DFT results

Zr4Zn2S in C2/m, no. 12 | PBEsol | unit-cell volume 263.1 Å³ | number of atoms in the cell 14 | volume per atom 18.79 Å³
LuY2FeCo8 in R3m, no. 160 | r2SCAN | unit-cell volume (hexagonal axes, Z = 3) 523.8 Å³
Ti2RhGa in Pmmm | PBEsol | volume of the conventional unit cell 58.83 Å³ | number of formula units Z 1
SnBiAsTe in F-43m, no. 216 | r2SCAN+rVV10 | unit cell volume (Z = 16) 1842 Å³ | volume per atom 28.78 Å³
Li5Mn3F12 in P-1, no. 2 | r2SCAN+U | cell volume V (Z = 1) 207.6 Å³ | volume per atom 10.38 Å³
HgZnS2 in Pna21 | r2SCAN | cell volume V 360.3 Å³ | number of formula units Z 4 | volume per atom 22.52 Å³
SrCo2As2 in I4/mmm, no. 139 | PET-OMat-S (machine-learned potential) | conventional cell volume (10 atoms) 183.4 Å³ | volume per atom 18.34 Å³
CuCoNi2Al4 in Pmmm, no. 47 | PBEsol | conventional cell volume (Z = 1) 95.07 Å³ | volume per atom 11.88 Å³
K5CuO2(O2) in Cc, no. 9 | r2SCAN+U | unit cell volume (Z = 4) 857.2 Å³
half-Heusler LiAlGe | optB88-vdW | cell volume 221.1 Å³ | number of formula units Z 4
Sr2SnO3Se in Ama2, no. 40 | r2SCAN | unit cell volume 577.5 Å³ | number of formula units Z 4
MoSb in Pm-3m, no. 221 | vdW-DF-cx | cell volume V (2 atoms) 35.76 Å³